Simulation summary

ZrCo2Al (Pm-3m) by HSE12s (remark: doubtful) -> conventional cell volume (16 atoms) 249.3 Å³
MoH (P42/mmc) by rev-vdW-DF2 -> conventional cell volume 38.10 Å³, number of atoms in the cell 4
In3Ga4BN8 (P3m1) by PET-OMAD-S (machine-learned potential) -> conventional cell volume 195.6 Å³, number of atoms in the cell 16
NiMnSnSe3 (P21/m) by r²SCAN+rVV10 -> conventional cell volume (Z = 2) 262.2 Å³
NbMo4Pt2Cu (P-4m2) by HISS -> conventional cell volume 120.3 Å³, number of formula units Z 1, volume per atom 15.04 Å³
rhombohedral Sb2Se3 (R-3m) by vdW-DF-cx -> conventional cell volume (hexagonal axes) 413.6 Å³, number of atoms in the cell 15
LiGe3SbTe5 (R3m) by HSE -> conventional cell volume (hexagonal axes, 30 atoms) 828.0 Å³, volume per atom 27.60 Å³
Na3VB6O13 (P212121) by optB86b-vdW -> conventional cell volume 975.2 Å³, number of atoms in the cell 92, volume per atom 10.60 Å³
CsPaCl5 (C2/c) by r²SCAN+rVV10 -> conventional cell volume (Z = 4) 909.4 Å³
Y2IrAgC (P4/mmm) by r²SCAN -> conventional cell volume 96.84 Å³, number of formula units Z 1, volume per atom 19.37 Å³
In2Ga2Sb3As (Pmm2) by LDA -> conventional cell volume (8 atoms) 234.8 Å³
olivine Cd2GeO4 by r²SCAN -> conventional cell volume 385.6 Å³, number of atoms in the cell 28